Computed values

formula, space group, method, electron occupation of the 5d subshell per lanthanum atom, band center ε_5d − EF of occupied La states [eV], electron occupation of the 4f subshell per lanthanum atom, band center ε_4f − EF of occupied La states [eV], electron occupation of the 5d subshell per hafnium atom, band center ε_5d − EF of occupied Hf states [eV]
HfLaN₂, No. 166, r2SCAN, 1.7, -2.91, 0.2, -2.57, 2.0, -4.01